Calculated properties

- Ta2RuFe3 [P63/mmc]: r²SCAN volume of the conventional unit cell 167.6 Å³, number of atoms in the cell 12, volume per atom 13.97 Å³
- rock-salt AsEr: r²SCAN (remark: not the ground state) volume of the conventional unit cell (8 atoms) 193.6 Å³, volume per atom 24.20 Å³
- AlGa7Sb8 [P3m1]: PET-OMAD-S (machine-learned potential) volume of the conventional unit cell 457.2 Å³, number of atoms in the cell 16
- BiBr6CsGe [P312]: HISS volume of the conventional unit cell 378.8 Å³, number of formula units Z 1
- Ca2NiPdO6 [R3]: PET-OMat-S (machine-learned potential) volume of the conventional unit cell (hexagonal axes) 368.0 Å³, number of formula units Z 3
- Ca3N3Si [R-3]: DFT-LDA volume of the conventional unit cell (hexagonal axes, Z = 6) 616.0 Å³
- Ga8Ir4Mg3 [Pm-3m]: r²SCAN volume of the conventional unit cell 230.9 Å³, number of formula units Z 1
- NaScTe2 [R-3m]: r²SCAN+rVV10 volume of the conventional unit cell (hexagonal axes) 341.2 Å³, number of atoms in the cell 12, volume per atom 28.43 Å³
- AgO3Ta [R-3c]: r²SCAN volume of the conventional unit cell (hexagonal axes, 30 atoms) 363.6 Å³
- CuPd2In [Fm-3m]: HISS volume of the conventional unit cell 245.9 Å³, number of formula units Z 4, volume per atom 15.37 Å³
- Ti2RuC [P63/mmc]: GGA-PBEsol volume of the conventional unit cell (Z = 2) 98.41 Å³
- Cd3HgZn3Se7 [R3m]: r²SCAN volume of the conventional unit cell (hexagonal axes) 1102 Å³, number of atoms in the cell 42
- O12SeTe3 [R-3]: r²SCAN+rVV10 volume of the conventional unit cell (hexagonal axes) 518.9 Å³, number of atoms in the cell 48
- SrAgBr [P4/nmm]: vdW-DF3-opt2 volume of the conventional unit cell 164.9 Å³, number of formula units Z 2
- Pt3V2Zn [P4/mmm]: PET-OMat-S (machine-learned potential) volume of the conventional unit cell (Z = 1) 86.50 Å³
- TiSiO4 [Pmma]: SevenNet-0 (machine-learned potential) volume of the conventional unit cell (Z = 2) 249.9 Å³
- Cd2PbS3 [I4/mmm]: r²SCAN volume of the conventional unit cell 270.4 Å³, number of formula units Z 2
- BaGaMg [P4/nmm]: r²SCAN volume of the conventional unit cell 183.3 Å³, number of formula units Z 2, volume per atom 30.54 Å³
- Al2SSe [P3m1]: PET-OMAD-S+D3(BJ) (machine-learned potential) volume of the conventional unit cell (16 atoms) 350.5 Å³
- Al2As4BGa [P3m1]: DFT-LDA volume of the conventional unit cell 160.7 Å³, number of formula units Z 1
- CoMnNi6 [Pmm2]: GGA-PBEsol volume of the conventional unit cell (8 atoms) 84.83 Å³
- HfO10SnZr3 [R3m]: r²SCAN volume of the conventional unit cell (hexagonal axes, 45 atoms) 491.2 Å³, volume per atom 10.92 Å³
- Al5CuTa2 [P4/mmm]: DFT-LDA volume of the conventional unit cell (Z = 1) 119.6 Å³
- In2AlAsSe3 [P1]: r²SCAN+rVV10 volume of the conventional unit cell 187.7 Å³, number of atoms in the cell 7, volume per atom 26.81 Å³